Simulation summary

| formula | symmetry | system | method | remark | result |
|---|---|---|---|---|---|
| Y5Sb4Te | I4/m | 121Sb Mössbauer spectrum | r2SCAN+rVV10 | - | isomer shift against InSb (Sb) 1.59 mm/s; quadrupole coupling (Sb) 0.74 mm/s; field gradient Vzz (Sb) -1.68 ×10²¹ V/m²; field gradient's asymmetry (Sb) 0.14 |
| Ag3In2GaO6 | C2/m | - | DFT-PBEsol | - | electron effective mass 0.30 m_e |
| Ba(OH)2·H2O | Pmc21 | - | r2SCAN and r2SCAN+rVV10 | - | refractive indices for light polarised (along a) 1.687; refractive indices for light polarised (along b) 1.647; refractive indices for light polarised (along c) 1.623 |
| Hf3Co6B3Si2Ge | Fmm2 | -1.5% biaxial strain in the (001) plane | DFT-PBEsol | - | volume 11.3 Å³/atom |
| Ta2FeB2 | P4/mbm | - | r2SCAN+SOC | - | orbital moments (spins along c, Fe) 0.093 μB; orbital moments (spins along a, Fe) 0.095 μB |
| Al | - | - | DFT-r2SCAN | - | colour CIELAB (L*) 95; colour CIELAB (a*) -1; colour CIELAB (b*) -1; colour CIELAB (C*) 1 |
| Sc3CuNi2 | P4/mmm, #123 | - | DFT-HSE06 | - | formation energy -0.43 eV/atom |
| CaCo2SiC | Cmcm, #63 | - | DFT-r2SCAN | - | states at the Fermi level per eV per atom of its element (Ca 3d) 0.23; states at the Fermi level per eV per atom of its element (Co 3d) 0.65; states at the Fermi level per eV per atom of its element (Si 3p) 0.20; states at the Fermi level per eV per atom of its element (C 2p) 0.27 |
| Ca4Ta6O19 | I23, #197 | - | DFT-r2SCAN | - | electron density of states mass 0.67 m_e; effective density of conduction states at 300 K 1.4e+19 per cm³; distance to the next conduction band 0.96 eV; hole mass 3.2 m_e; hole density of states mass 2.8 m_e; effective density of valence states at 300 K 1.2e+20 per cm³ |
| Rh2In2Sn | P-3m1, #164 | biaxially strained by -1.5% in the (0001) plane | DFT-PBEsol | - | lowest optical phonon at the zone centre (negative if imaginary) 118.3 cm⁻¹ |
| BaSrAg2As2 | P-3m1, #164 | - | r2SCAN+rVV10 | - | quadrupole coupling size (As) 73.2 MHz; highest NQR line (As) 36.6 MHz |
| Hf4PtPd | P4/mmm, #123 | -2.4% strain applied along the [001] axis | DFT-r2SCAN | - | lowest optical phonon at the zone centre (negative if imaginary) 58.54 cm⁻¹ |
| RbNaCdSe2 | I-4m2, #119 | - | RS-DDH | - | calculated smallest direct gap 2.295 eV |
| SrPd2P3 | P21/c | - | DFT-r2SCAN | - | mean Bader basin volume (Sr) 21.0 Å³; mean Bader basin volume (Pd) 23.0 Å³; mean Bader basin volume (P) 21.1 Å³ |
| Sr2Ga7Sn | P-4m2 | - | DFT-r2SCAN | - | states at the Fermi level per eV per atom of its element (Sr 4d) 0.15; states at the Fermi level per eV per atom of its element (Ga 4s) 0.052; states at the Fermi level per eV per atom of its element (Ga 4p) 0.21; states at the Fermi level per eV per atom of its element (Sn 5s) 0.082; states at the Fermi level per eV per atom of its element (Sn 5p) 0.18 |
| K2PbUTe4 | P2/m, #10 | - | r2SCAN+rVV10 | - | mean Bader basin volume (K) 22.7 Å³; mean Bader basin volume (Pb) 27.7 Å³; mean Bader basin volume (U) 23.4 Å³; mean Bader basin volume (Te) 49.5 Å³ |
| HfVW2 | Cmmm | - | DFT-PBEsol | - | volume 16.0 Å³/atom |
| I4/mcm TlSe(110) on R-3m MgAl2Se4(0001) | - | - | r2SCAN+rVV10 with HSE06 band edges | - | valence offset (film less substrate) 0.97 eV; conduction offset (film less substrate) -0.46 eV |
| Bi2Ti3(PO4)6 | R3, #146 | - | DFT-r2SCAN | - | energy above hull 66 meV/atom; cohesive energy 5.54 eV/atom; density 4.08 g/cm³; formation energy with spin-orbit coupling -2.447 eV/atom |
| Cs2K2HgBi2 | R-3m, #166 | - | DFT-HSE06 | - | calculated least direct gap 1.18 eV; calculated band gap with spin-orbit coupling 0.69 eV; calculated least direct gap with spin-orbit coupling 0.72 eV |
| C15H16N2O | Cc, #9 | - | r2SCAN+rVV10 shifted to the HSE06 gap | - | refractive index at long wavelengths 1.79; electronic permittivity 3.19; refractive index at 589 nm 1.84; birefringence at long wavelengths 0.337; birefringence at 589 nm 0.395; Abbe number 21 |
| Y4GeSe2S | P2/m, #10 | - | DFT-r2SCAN | - | interband ε2 (3 eV) 6.0; interband ε2 (5 eV) 6.3 |
| CoRu3 | P-6m2 | - | DFT-r2SCAN | - | mean phonon frequency (Co) 179 cm-1; mean phonon frequency (Ru) 199 cm-1 |
| Pd2Al2GeSi | Pnma | - | DFT-r2SCAN | - | width of the hyperbolic range of photon energy 0.00 eV; chroma C* 2; lightness L* 72; redness a* 1; yellowness b* 2; least plasma energy over polarisations 5.26 eV |
| C16H17NO4SZn | P21, #4 | - | r2SCAN+rVV10 | - | bulk modulus 12 GPa |
| stannite Ag2CdSnS4 | - | - | r2SCAN+rVV10 and r2SCAN | - | elastic constant (C11) 69.9 GPa; elastic constant (C12) 57.8 GPa; elastic constant (C13) 55.6 GPa; elastic constant (C33) 74.8 GPa; elastic constant (C44) 16.4 GPa; elastic constant (C66) 22.4 GPa |
| MgAlCrO4 | Imma | - | r2SCAN+U | - | volume 9.9 Å³/atom |
| BaSrCa2In2 | P-3m1, #164 | - | DFT-r2SCAN | - | quadrupole coupling size (Sr) 12.0 MHz; highest NQR line (Sr) 1.99 MHz; field gradient Vzz (Ca) 1.77 ×10²¹ V/m²; field gradient's asymmetry (Ca) 0.00; quadrupole coupling size (Ca) 1.75 MHz; highest NQR line (Ca) 0.375 MHz |
| Cd2Sn2As3N (10-1) surface | C2, #5 | - | DFT-r2SCAN | - | surface energy 0.64 J/m2 |
| La6Co3Te | P21/m, #11 | - | DFT-r2SCAN | - | electrons per atom (filled shells, La 5d) 2.3; band centre from the Fermi level (filled shells, La 5d) -1.71 eV; electrons per atom (filled shells, La 4f) 0.2; band centre from the Fermi level (filled shells, La 4f) -1.46 eV; electrons per atom (filled shells, Co 3d) 8.0; band centre from the Fermi level (filled shells, Co 3d) -1.56 eV |
| BeCd4Se3Te2 | Imm2, #44 | - | DFT-r2SCAN | - | density 5.507 g/cm³; mean distance to the nearest neighbour 2.615 Å; lattice constant a 4.275 Å; lattice constant b 4.309 Å; lattice constant c 31.13 Å; mean distance from the Cd site to its 4 nearest neighbours 2.708 Å |
| Pt5Al3 | Pbam, #55 | at a temperature of 300 K | DFT-r2SCAN | metallic, and in good metals electrons carry most of the heat; the lattice part leaves out scattering by electrons, so may be too high | lattice thermal conductivity 2.0 W/(m K); isotopically pure lattice thermal conductivity 2.0 W/(m K); lattice thermal conductivity in 100 nm grains 1.6 W/(m K); lattice thermal diffusivity 0.75 mm²/s; isochoric heat capacity 2.66 MJ/(m³ K); heat capacity weighted anharmonic linewidth percent of frequency 3.7 |